Computed values

SnSiGe2 in P3m1 by PET-OMat-S (machine-learned potential) -> unit cell volume (4 atoms) 103.2 Å³
tetragonal BaCaHf2O6 in #123 by DFT (PBE) -> unit cell volume 144.1 Å³, number of formula units Z 1